1. MgSnAsSb (R3m, rhombohedral): r2SCAN meta-GGA (remark: without LO-TO splitting) top zone-centre optical mode 303 cm^-1
2. In3NAsSb (P3m1): DFT (PBEsol) softest optical mode frequency at q = 0 (negative if unstable) 27.86 cm^-1
3. BaMg2Ga2 (I4/mmm, tetragonal): r2SCAN meta-GGA N_5d(EF) of Ba in states/(eV·Ba atom) 0.52, N_4s(EF) of Ga in states/(eV·Ga atom) 0.035, N_4p(EF) of Ga in states/(eV·Ga atom) 0.68
4. NaRa2NpO6 (Fm-3m): r2SCAN+SOC valence-band spin-splitting energy 0.00 meV, valence-band spin-splitting constant 0.00 eV Å, conduction-electron spin splitting 0.00 meV, k-linear conduction-band spin-splitting coefficient 0.00 eV Å
5. Ga3B3As4P2 (P3m1): PET-MAD-S 1.6 (machine-learned potential) C44 62.65 GPa, Hill-averaged Poisson ratio 0.206, Vickers hardness (empirical model) 10.68 GPa, polycrystalline longitudinal sound velocity 6.275 km/s, polycrystalline shear wave velocity 3.817 km/s, θD^el 486.4 K
6. MgZn7O8 (Cm), O vacancy, site 2a at 0.28 0 0.67: HSE06 hybrid DFT (remark: further charges may be stable) E(0/+2) - E_VBM 1.67 eV, E_CBM - E(0/+2) 1.14 eV
7. Sr4NiFe3O12 (Im-3m, cubic): r2SCAN+U σ_abs/V for a small spherical nanoparticle in water at λ = 400–700 nm 18 μm²/μm³, σ_abs/V for a small spherical nanoparticle in water at λ = 700–1350 nm 17 μm²/μm³
8. amorphous Ga37.2Hf2.4O60.5: r2SCAN with HSE06's shift (remark: a learned potential made the glass) optical constant n at 633 nm 1.910
9. Te (10-10) on Bi2Se3O10 (11-1): r2SCAN+rVV10 work per unit area to separate the interface into two free surfaces 0.21 J/m2, shortest interatomic distance across the interface 2.94 Å, interface dipole -0.21 eV
10. LiGeSbTe3 (P3m1): HSE06 hybrid DFT calculated band gap Eg 1.1 eV
11. CdGaCl4 (P-1): r2SCAN+rVV10 principal EFG component Vzz at the Cd site -16.0 ×10²¹ V/m², EFG asymmetry parameter η at the Cd site 0.04, principal EFG component Vzz at the Ga site -2.91 ×10²¹ V/m², EFG asymmetry parameter η at the Ga site 0.01, Ga quadrupolar coupling constant CQ (absolute value) 12.0 MHz, highest-frequency Ga NQR line 6.01 MHz
12. amorphous Si–Al–O–N (28 at.% Si, 10.9 at.% Al, 38.5 at.% O and 22.6 at.% N): r2SCAN+rVV10 (remark: a learned potential made the glass) average Z*(Al) 2.77 e, average Z*(N) -2.16 e, average Z*(O) -1.83 e, average Z*(Si) 3.19 e
13. RbBe2P3O10 (C2/c, monoclinic), at 300 kelvin: r2SCAN meta-GGA 3rd-order/2nd-order force ratio in percent for thermal displacements with classical statistics 13, four-phonon scattering as a percentage of all scattering of heat-carrying phonons 15, percentage of lattice thermal conductivity from wave-like tunnelling 15
14. Sr2AgAuPSb (Cm, monoclinic): r2SCAN meta-GGA (remark: doubtful) average DOS within approximately ±0.4 eV of the Fermi level 0.106 states/eV per atom
15. (010) LaScNiS3 surface (P21/m, monoclinic), slab thickness = 7.5 Å: r2SCAN meta-GGA E_vac − E_CBM 3.6 eV
16. TiPd12Bi3 (P4/mmm): r2SCAN meta-GGA intensity reflection coefficient at 450 nm 62 %, intensity reflection coefficient at 550 nm 65 %, intensity reflection coefficient at 633 nm 63 %, intensity reflection coefficient at 650 nm 62 %